Simulation summary

YRu₂SiC in Cmcm
functional: DFT-r2SCAN
volume-specific absorption cross-section σ_abs/V of a small sphere in H₂O (400–700 nm): 14 μm²/μm³
volume-specific absorption cross-section σ_abs/V of a small sphere in H₂O (700–1350 nm): 6.8 μm²/μm³

HfCoP in Pnma
functional: DFT-r2SCAN
volume-specific absorption cross-section σ_abs/V of a small sphere in H₂O (400–700 nm): 12 μm²/μm³
volume-specific absorption cross-section σ_abs/V of a small sphere in H₂O (700–1350 nm): 3.1 μm²/μm³

Fe₂IrAl in F-43m
functional: DFT-r2SCAN
volume-specific absorption cross-section σ_abs/V of a small sphere in H₂O (400–700 nm): 14 μm²/μm³
volume-specific absorption cross-section σ_abs/V of a small sphere in H₂O (700–1350 nm): 5.5 μm²/μm³

Ca₄Te₃ in R-3m
functional: r²SCAN+rVV10
volume-specific absorption cross-section σ_abs/V of a small sphere in H₂O (400–700 nm): 5.4 μm²/μm³
volume-specific absorption cross-section σ_abs/V of a small sphere in H₂O (700–1350 nm): 7.3 μm²/μm³

Ni₄Cu₃Ge in Pmma
functional: DFT-r2SCAN
volume-specific absorption cross-section σ_abs/V of a small sphere in H₂O (400–700 nm): 20 μm²/μm³
volume-specific absorption cross-section σ_abs/V of a small sphere in H₂O (700–1350 nm): 4.4 μm²/μm³

Nd₂Cu₂Cd in P4/mbm
functional: DFT-r2SCAN
volume-specific absorption cross-section σ_abs/V of a small sphere in H₂O (400–700 nm): 22 μm²/μm³
volume-specific absorption cross-section σ_abs/V of a small sphere in H₂O (700–1350 nm): 5.7 μm²/μm³

Sc₂NiZn₃ in R-3m
functional: DFT-r2SCAN
volume-specific absorption cross-section σ_abs/V of a small sphere in H₂O (400–700 nm): 21 μm²/μm³
volume-specific absorption cross-section σ_abs/V of a small sphere in H₂O (700–1350 nm): 6.6 μm²/μm³

Ta₂V₂Mo₃ in C2/m
functional: DFT-r2SCAN
volume-specific absorption cross-section σ_abs/V of a small sphere in H₂O (400–700 nm): 11 μm²/μm³
volume-specific absorption cross-section σ_abs/V of a small sphere in H₂O (700–1350 nm): 4.0 μm²/μm³

Hf₂Pd₃Cu₃ in R32
functional: DFT-r2SCAN
volume-specific absorption cross-section σ_abs/V of a small sphere in H₂O (400–700 nm): 11 μm²/μm³
volume-specific absorption cross-section σ_abs/V of a small sphere in H₂O (700–1350 nm): 3.2 μm²/μm³

V₄GaC₃ in P6₃/mmc
functional: DFT-r2SCAN
volume-specific absorption cross-section σ_abs/V of a small sphere in H₂O (400–700 nm): 12 μm²/μm³
volume-specific absorption cross-section σ_abs/V of a small sphere in H₂O (700–1350 nm): 2.9 μm²/μm³

Pt₂GaGe in Pmmn
functional: DFT-r2SCAN
volume-specific absorption cross-section σ_abs/V of a small sphere in H₂O (400–700 nm): 16 μm²/μm³
volume-specific absorption cross-section σ_abs/V of a small sphere in H₂O (700–1350 nm): 8.1 μm²/μm³

Mg2SnBi in P4/mmm
functional: r²SCAN+rVV10
volume-specific absorption cross-section σ_abs/V of a small sphere in H₂O (400–700 nm): 14 μm²/μm³
volume-specific absorption cross-section σ_abs/V of a small sphere in H₂O (700–1350 nm): 2.8 μm²/μm³

CaRuZn₃ in Cmcm
functional: DFT-r2SCAN
volume-specific absorption cross-section σ_abs/V of a small sphere in H₂O (400–700 nm): 15 μm²/μm³
volume-specific absorption cross-section σ_abs/V of a small sphere in H₂O (700–1350 nm): 5.4 μm²/μm³